Calculated properties

K$_5$AgO$_2$S (space group P4/mmm), missing S atom (v$_{\mathrm{S}}$) / DD-RSH-CAM (remark: further charges may be stable) / transition level ε(2+/+) measured from the VBM 2.63 eV / transition level ε(2+/+) measured down from the CBM 2.07 eV / transition level ε(+/0) measured from the VBM 3.59 eV / transition level ε(+/0) measured down from the CBM 1.11 eV
β-plumbous oxide (space group Pbcm), +0.8% uniaxial strain along [001] / rev-vdW-DF2 / E$_{strained}$ − E$_{unstrained}$ 0.298 meV/atom / applied uniaxial stress (σ > 0 for tension) 0.600 GPa